Calculated properties

compound  space group  method  result
tetragonal PbSrO3  No. 140  DFT-r2SCAN  cell volume V (20 atoms) 297.1 Å³
CaSnO3  Cmcm  PBEsol+D3(BJ)  cell volume V (Z = 4) 238.5 Å³; volume per atom 11.93 Å³